Simulation summary

r²SCAN+rVV10 run on ordered GaSn0.5Ge0.5S3 (Fdd2) finished: D_calc = 3.68 g/cm³ [experiment: density 3.651 g/cm³ (orthorhombic, calculated from X-ray cell)]